Computed values

## CsCl-type NdCd
DFT-r2SCAN results
partial density of Nd d states at the Fermi energy: 1.41 per eV per Nd atom